Calculated properties

Formula & Space group & Method & Visible light transmission (VLT) through a 10 nm film [%] & Width of the hyperbolic region [eV] & Average interband ε₂ between 800 and 2500 nm \\
\hline
Ca3Al2Si2 & Immm & r2SCAN & 27 & 0.37 & 9.1 \\